Simulation summary

Compound	Space group	Case	Method	Remark	Result
Sc8Ge4S	No. 166	at 5 GPa	mTASK	doubtful: the average over energy may be far from the value at the Fermi level itself, and can even change the other way	density of states N(E) averaged over approximately EF ± 0.4 eV 0.732 states/eV per atom
BaSr2Ca4	P3m1	neutral Sr-on-Ba antisite, 28-atom cell	PBEsol+D3(BJ)	-	density of states N(E) averaged over approximately EF ± 0.4 eV 1.444 states/eV per atom
RuGe3O8	No. 71	on the lattice of RuIr3O8	PBEsol	-	density of states N(E) averaged over approximately EF ± 0.4 eV 0.158 states/eV per atom; spin polarization around the Fermi energy -29.37 %; maximum spin magnetic moment on a single atom 1.032 μ_B
AlB5N3Sb3	Amm2	on the lattice of AlB5N3As3	rev-vdW-DF2	doubtful	density of states N(E) averaged over approximately EF ± 0.4 eV 0.273 states/eV per atom